Calculated properties

Formula	Space group	Method	Computed band gap [eV]
BaFeO4 (barium iron oxide)	#62	hybrid DFT (HSE06)	3.27
Ag2CdCl4 (silver cadmium chloride)	#121	hybrid DFT (HSE06)	3.23
Ca2YSbO6	R-3	GW (G₀W₀@r2SCAN)	6.52
La2GeTiO6	R-3	MS0	1.65